Computed values

PET-OMat-S (machine-learned potential) predicts that Sc3CuPd in P2/m has a cell volume of 204.5 Å³ and a number of atoms in the cell of 10. LDA predicts that orthorhombic NiSi in Pnma has a cell volume of 91.66 Å³, a number of atoms in the cell of 8 and a volume per atom of 11.46 Å³. r2SCAN+rVV10 predicts that WB2 in Cmmm has a cell volume of 52.25 Å³ and a number of formula units Z of 2. r²SCAN gives BeCd3S4 in I-42m a cell volume of 352.9 Å³ and a number of atoms in the cell of 16. PBEsol gives W3VO8 in Cm a cell volume (24 atoms) of 281.8 Å³. SCAN predicts that KLiCu2Br4 in I222 has a cell volume of 435.7 Å³ and a number of formula units Z of 2. PBE predicts that K4SeS4 in P-43m has a cell volume of 283.1 Å³, a number of formula units Z of 1 and a volume per atom of 31.46 Å³. PET-OMat-S (machine-learned potential) predicts that NaAgYInI6 in R3 has a cell volume (hexagonal axes) of 1231 Å³ and a number of atoms in the cell of 30. SevenNet-l3i5 (machine-learned potential) predicts that GaAl3O6 in Cm has a cell volume (20 atoms) of 198.4 Å³. r²SCAN predicts that Mn3FeGaS6 in P63 has a cell volume (Z = 2) of 484.7 Å³. rSCAN predicts that K2TeCl4 in I4/mmm has a cell volume (14 atoms) of 430.0 Å³ and a volume per atom of 30.72 Å³. MEAM (force field) predicts that Mn2CoNi in P4/mmm (remark: doubtful: it relaxed to a cell whose proportions differ from the given one's by over 8%) has a cell volume (Z = 1) of 45.94 Å³ and a volume per atom of 11.48 Å³. PET-OMat-S (machine-learned potential) predicts that YMnAl3 in Pm-3m has a cell volume of 94.08 Å³, a number of formula units Z of 1 and a volume per atom of 18.82 Å³. PBE+D3 predicts that chalcopyrite ZnSiAs2 in I-42d has a cell volume (16 atoms) of 346.1 Å³. SevenNet-0 (machine-learned potential) predicts that ScNbC2 in R-3m has a cell volume (hexagonal axes, 12 atoms) of 146.5 Å³. PET-OMAD-S (machine-learned potential) predicts that Sn2GeC in P-4m2 has a cell volume of 86.51 Å³ and a number of formula units Z of 1. PBEsol gives SrIr2P2 in P3221 a cell volume of 274.0 Å³, a number of formula units Z of 3 and a volume per atom of 18.27 Å³. revPBE+D3 gives DyFeO3 orthoferrite a cell volume (Z = 4) of 224.8 Å³. SevenNet-l3i5 (machine-learned potential) gives kalsilite (KAlSiO4) in P63 a cell volume of 209.9 Å³ and a number of formula units Z of 2. Stillinger-Weber (force field) gives CdHgS2 in I-42d a cell volume of 399.7 Å³, a number of formula units Z of 4 and a volume per atom of 24.98 Å³. PET-MAD-S 1.6 (machine-learned potential) predicts that B4AlSb3As2 in Imm2 has a cell volume of 359.8 Å³ and a number of formula units Z of 2. PET-OMat-S (machine-learned potential) gives Fe2PtPd3Ir2 in Pmmm a cell volume of 115.5 Å³ and a number of atoms in the cell of 8. PBEsol gives Ba2Cu2AsSb in Pmma a cell volume of 314.3 Å³ and a number of formula units Z of 2. LDA predicts that La3ScO in Pm-3m has a cell volume (5 atoms) of 123.6 Å³.